Simulation summary

When Na_Cu-Zn_Cu in cuprous oxide (Cu2O) (Pn-3m) is calculated with HSE, the total magnetic moment in charge state +1 is 0 Bohr magnetons, the total magnetic moment in charge state 0 is 1 Bohr magnetons and the total magnetic moment in charge state -1 is 0 Bohr magnetons.

When Li2NiBr5 (Cm) is calculated with MACE-MPA-0 (machine-learned potential), the Debye temperature from elastic wave velocities is 144.3 K.

We ran r²SCAN on a (10-10) slab of AgAsSeO6 (P312) (terminated by AgO2 over As, from the bulk band edges) and found that its E_vac − E_VBM is 7.51 eV.

We ran r²SCAN on RuAl2 (I4/mmm) (-0.5% uniaxial strain parallel to [001]) and found that its volume per atom is 13.7 Å³ per atom.

When YSi2(001) (I41/amd) on Zn2SnO4(001) (Imma) [spinel (100)] is calculated with r²SCAN+rVV10, the shortest distance across the interface is 1.69 Å and the interface dipole (ID) is 0.40 eV.

When Sr3SbSe4 (I4/mmm) is calculated with r²SCAN+rVV10, the hyperbolic spectral bandwidth Δ(ħω) is 1.82 eV and the ⟨ε2^inter⟩ (800–2500 nm) is 0.33.

When Mg3HgS4 (P-43m) (+2% biaxial strain parallel to (110)) is calculated with EV93, the theoretical band gap Eg is 2.33 eV.

When ZrZnInGa (Pmmm) is calculated with r²SCAN, the n(In 5p) per atom summed over filled states is 2.3, the indium 5p band centre (filled states only, Fermi level at zero) is -3.91 eV, the n(Ga 4s) per atom summed over filled states is 1.2, the gallium 4s band centre (filled states only, Fermi level at zero) is -6.85 eV, the n(Ga 4p) per atom summed over filled states is 2.4 and the gallium 4p band centre (filled states only, Fermi level at zero) is -3.56 eV.

We ran r²SCAN on Sr3Ni2As3 (Cmcm) and found that its n(Ni 3d) per atom summed over filled states is 9.1, its nickel 3d band centre (filled states only, Fermi level at zero) is -1.31 eV, its n(As 4s) per atom summed over filled states is 1.7, its arsenic 4s band centre (filled states only, Fermi level at zero) is -10.79 eV, its n(As 4p) per atom summed over filled states is 4.3 and its arsenic 4p band centre (filled states only, Fermi level at zero) is -2.83 eV.

When Mg2GeS4 (Pnma) is calculated with r²SCAN, the vibrational Helmholtz energy A_vib at 50 K is 44 meV per atom, the vibrational Helmholtz energy A_vib at 100 K is 42 meV per atom, the vibrational Helmholtz energy A_vib at 200 K is 29 meV per atom, the vibrational Helmholtz energy A_vib at 298 K is 6 meV per atom, the vibrational Helmholtz energy A_vib at 600 K is -103 meV per atom and the vibrational Helmholtz energy A_vib at 1000 K is -307 meV per atom.

When Sc2CSe (P63/mmc) is calculated with HSE, the calculated density is 4.62 g/cm^3 and the energy relative to competing phases is -81 meV per atom.

When CsV(SO4)2 (P-3) is calculated with r²SCAN+U, the n(Cs 5p) per atom summed over filled states is 6.0, the centre of gravity of the occupied Cs 5p states with respect to the top of the valence band is -6.75 eV, the n(V 3d) per atom summed over filled states is 3.0, the centre of gravity of the occupied V 3d states with respect to the top of the valence band is -2.22 eV, the n(S 3p) per atom summed over filled states is 1.2 and the centre of gravity of the occupied S 3p states with respect to the top of the valence band is -7.49 eV.

We ran r²SCAN + SOC on Cs2Te3 (Cmc21) (remark: The undoped crystal's own electrons and holes change the coefficient by 10 μV/K or more up to 10¹⁸ per cm³ at 600 K and up to 10¹⁹ at 900 K, and the second set's often at heavier doping and lower temperature too. Those values, of which some even have their sign reversed, hang on the gap, and on giving electrons and holes the same relaxation time. r2SCAN usually makes a gap too narrow. HSE06 gives these bands a gap of 1.08 eV) and found that its σa/τ (undoped, 600 K) is 0.021 ×10¹⁸ per Ω m s, its σa/τ (undoped, 900 K) is 0.36 ×10¹⁸ per Ω m s, its ratio of c-axis electrical conductivity to relaxation time at 600 K without doping is 0.012 ×10¹⁸ per Ω m s and its ratio of c-axis electrical conductivity to relaxation time at 900 K without doping is 0.22 ×10¹⁸ per Ω m s.

We ran r²SCAN with HSE06 band edges on MgRh/AlP(001) (remark: this method failed its lab check) and found that its Ec − EF at the interface is 0.70 eV and its EF − Ev at the interface is 1.56 eV.

We ran r²SCAN on LiHg2AlS4 (I-4) and found that its electron effective mass is 0.26 m_e.

We ran r²SCAN+rVV10 on ZrSnPtS4Se2 (Cm) and found that its calculated density is 5.464 g/cm^3, its mean NN distance is 2.496 Å, its lattice parameter along the a axis is 13.61 Å, its b-axis lattice constant is 3.667 Å, its c lattice constant is 8.915 Å and its angle between the a and c axes of the conventional cell is 109.2 °.

We ran r²SCAN on CaBr4 (P-1) and found that its lattice thermal conductivity κa at 300 K from r2SCAN BTE calculations is 0.84 W/m·K, its lattice thermal conductivity along the b axis at 300 K (BTE, r2SCAN) is 0.72 W/m·K, its c-axis lattice thermal conductivity at 300 K from the Boltzmann transport equation with r2SCAN is 0.59 W/m·K, its r2SCAN BTE mean free path Λ50 at 50% thermal conductivity accumulation at 300 K is 9.7 nm, its average lattice thermal conductivity κL at 300 K without isotope scattering (Boltzmann transport equation, r2SCAN) is 0.74 W/m·K and its four-phonon contribution to the total scattering rate of heat-carrying phonons at 300 K (BTE, r2SCAN) is 10.9 %.

We ran r²SCAN on Mn15Co4Ga (P4/mmm) and found that its net magnetization is 1.16 Bohr magnetons per atom.

When Ag2SeO4 (Fddd) is calculated with MACE-MPA-0 (machine-learned potential), the ΔHf is -0.61 eV atom⁻¹. Experimentally, Ag2SeO4 (Fddd) has a formation enthalpy of -422.51 kJ/mol, or -0.62557 eV/atom (powder, 298 K, solution calorimetry).

When C8H8O5 (P-1) is calculated with r²SCAN+rVV10, the hole mass 17° off [1−1−1] is 14 m_e, the hole mass 15° off [11−1] is 27 m_e and the hole mass 14° off [111] is 37 m_e.

When Sc5MgAg6 (Immm) is calculated with r²SCAN, the EFG tensor eigenvalue Vzz for Mg is -0.20 ×10²¹ V/m², the electric field gradient asymmetry η at the magnesium nucleus is 0.40, the magnitude of CQ(Mg) is 0.981 MHz and the Mg NQR frequency ν_NQR (highest line) is 0.286 MHz.

We ran PET-OMat-S (machine-learned potential) on C49 zirconium disilicide (-2% biaxial strain parallel to (001)) and found that its strain energy per atom is 8.410 meV per atom and its average in-plane stress (tensile positive) is -4.168 GPa.

When CaHf(AsO4)2 (C2/m) is calculated with r²SCAN, the theoretical Eg^dir (with SOC) is 4.22 eV.

When MnNi4Al3 (R-3m) is calculated with r²SCAN, the dNN(Ni–Al) is 2.47 Å and the dNN(Mn–Ni) is 2.49 Å.

When a (001) slab of MgZn3Se4 (I-42m) (terminated by a half layer of Zn over 2 Se) is calculated with r²SCAN, the surface energy γ is 0.57 J/m^2.

We ran HSE on Hf_Al in Ca2Al2Hf2O9 (Pbcn) and found that its (-2/-3) level relative to the valence band maximum is 6.55 eV and its (-2/-3) level's depth below the conduction band minimum is 0.29 eV.

When a (011) slab of Fe3Ni2 (Immm) (terminated by a half layer of Fe over Fe and Ni) is calculated with r²SCAN, the magnetization integrated within the sphere around each topmost Fe atom is 3.14 Bohr magnetons and the magnetization integrated within the sphere around each topmost Ni atom is 0.84 Bohr magnetons.

When Sc3TiCo4 (P4/mmm) is calculated with r²SCAN, the n(Sc 3d) per atom summed over filled states is 2.0, the scandium 3d band centre (filled states only, Fermi level at zero) is -1.77 eV, the n(Ti 3d) per atom summed over filled states is 2.9, the titanium 3d band centre (filled states only, Fermi level at zero) is -2.10 eV, the n(Co 3d) per atom summed over filled states is 7.9 and the cobalt 3d band centre (filled states only, Fermi level at zero) is -1.84 eV.

When Nb2Co3Ga2 (R3m) is calculated with r²SCAN, the niobium 4d density of states at the Fermi energy per eV per niobium atom is 0.27, the cobalt 3d density of states at the Fermi energy per eV per cobalt atom is 0.27, the gallium 4s density of states at the Fermi energy per eV per gallium atom is 0.003 and the gallium 4p density of states at the Fermi energy per eV per gallium atom is 0.11.

We ran r²SCAN+U on Ag2MnF5 (C2/c) and found that its elastic stiffness constant C11 is 77.7 GPa, its elastic stiffness constant C12 is 32.9 GPa, its elastic stiffness constant C13 is 47.1 GPa, its elastic stiffness constant C22 is 90.4 GPa, its elastic stiffness constant C23 is 59.6 GPa and its elastic stiffness constant C33 is 104 GPa.

When Ni3PdAs4 (P-3m1) is calculated with r²SCAN, the modulus of elasticity in shear is 49 GPa and the Young's modulus is 132 GPa.

When electrons in Sr2P2S6 (P21/c) is calculated with HSE06 + SOC, the Seebeck coefficient at 300 K and a carrier concentration of 1e+18 cm⁻³ is -592 μV/K, the Seebeck coefficient at 300 K and a carrier concentration of 1e+19 cm⁻³ is -394 μV/K, the Seebeck coefficient at 300 K and a carrier concentration of 1e+20 cm⁻³ is -203 μV/K and the Seebeck coefficient at 300 K and a carrier concentration of 1e+21 cm⁻³ is -81 μV/K.